First-principles data

| crystal | symmetry | theory | result |
|---|---|---|---|
| GaLi2BO4 | I-4 | r2SCAN meta-GGA | electron density of states mass 0.55 m_e; effective density of conduction states at 300 K 1e+19 per cm³; distance to the next conduction band 1.89 eV; hole mass 3.3 m_e; hole density of states mass 8.4 m_e; effective density of valence states at 300 K 6.1e+20 per cm³ |
| AlSr3As3 | Cmce | r2SCAN+rVV10 | electron density of states mass 0.57 m_e; effective density of conduction states at 300 K 1.1e+19 per cm³; distance to the next conduction band 0.37 eV; hole mass 1.1 m_e; hole density of states mass 1.3 m_e; effective density of valence states at 300 K 3.7e+19 per cm³ |
| Li2GaVO4 | P-1 | r2SCAN+U | electron density of states mass 3.7 m_e; effective density of conduction states at 300 K 1.8e+20 per cm³; distance to the next conduction band of its spin 0.10 eV; hole mass 12 m_e; hole density of states mass 14 m_e; effective density of valence states at 300 K 1.4e+21 per cm³ |
| In2ZnS4 | P-42m | r2SCAN meta-GGA | electron density of states mass 0.21 m_e; effective density of conduction states at 300 K 2.4e+18 per cm³; distance to the next conduction band 1.36 eV; hole mass 1.0 m_e; hole density of states mass 2.2 m_e; effective density of valence states at 300 K 8.4e+19 per cm³ |